Calculated properties

With DFT (PBEsol), we obtain for Sr3NiAl3Ge2 (strontium nickel aluminum germanide) (#189) an elastic constant C33 of 114.7 GPa, an elastic constant C44 of 56.57 GPa and a Poisson's ratio (Hill average) of 0.240.
Calculations on the Ba-Ag-In compound Ba3Ag4In4 (#12) with DFT (r2SCAN) yield an absorption of a small sphere in water (400 to 700 nm) of 32 μm²/μm³ and an absorption of a small sphere in water (700 to 1350 nm) of 6.1 μm²/μm³.
With r²SCAN+rVV10, we obtain for TiC2O6 (#205) a shear modulus of 14 GPa and a Young's modulus of 38 GPa.
With r²SCAN+rVV10, we obtain for C12H17NO2S4 (#2) a calculated band gap of 3.63 eV.
With r²SCAN with HSE06 band edges, we obtain for Ce_{Tb} in Tb3WO9B (#173) (remark: further charges may be stable) a unpaired electrons outside 4f shells (charge +1) of 0.00 and a unpaired electrons outside 4f shells (charge 0) of 1.
Calculations on a freestanding sheet of CoSe (cobalt selenide) (two layers, turned 180°, Se over Co) with rVV10 yield a density of states within about 0.2 eV of the Fermi level of 1.010 states/eV per atom and a binding energy of the two layers of 0.429 J/m².
With DFT (r2SCAN), we obtain for NbVNi6 (Pmm2) an absorption of a small sphere in water (400 to 700 nm) of 7.7 μm²/μm³ and an absorption of a small sphere in water (700 to 1350 nm) of 2.8 μm²/μm³.
Calculations on LaTa5N4 (C2/m) with DFT (r2SCAN) yield a density of 13.36 g/cm³, an energy above competing phases of 62 meV/atom, a cohesive energy of 7.45 eV/atom and a states at Fermi level of 0.29 per eV per atom.
With DFT (r2SCAN), we obtain for ordered TiCuGe0.5Si0.5As (#115) a band centre from the Fermi level (filled shells, As 4p) of -4.30 eV.
With r²SCAN+U, we obtain for FrLuMo2O8 (P-3m1) a nearest neighbours (Mo–O) of 1.72 Å, a nearest neighbours (Lu–O) of 2.19 Å and a nearest neighbours (Fr–O) of 3.37 Å.
Calculations on SrCa2O3 (strontium calcium oxide) (#164) (at 6 GPa) with HSE06+BSE yield a refractive index at 589 nm with excitons of 2.029.
Calculations on CaPd2Bi (Pmmn) with DFT (r2SCAN) yield a states at the Fermi level of 0.47 per eV per atom.
Calculations on AgCo4GaSe8 (silver cobalt gallium selenide) (#216) with DFT (r2SCAN) yield a formation energy of -0.38 eV per atom.
With r²SCAN+U, we obtain for La2CrO5 (lanthanum chromium oxide) (#62) a bulk modulus of 115 GPa.
With r²SCAN+U, we obtain for Sr2VWO6 (strontium vanadium tungsten oxide) (#225) an energy above hull of 0.0 meV/atom and a density of 6.75 g/cm³.
Calculations on Ag3NbTe4 (P-43m) with r²SCAN+rVV10 yield a bulk over shear modulus of 2.08, a longitudinal sound speed of 2.52 km/s, a transverse sound speed of 1.36 km/s, a mean sound speed of 1.52 km/s, a Debye temperature of 143 K and a minimum lattice thermal conductivity of 0.29 W/(m K).